Within r2SCAN+rVV10, bilayer TaNi2Se3 is found to have a perpendicular interlayer spring constant per unit area (k_⊥) of 64.9 GPa/nm, an in-plane interlayer spring constant per unit area (k_∥) of 13.9 GPa/nm and an interlayer gap between outermost atomic planes of 2.84 Å.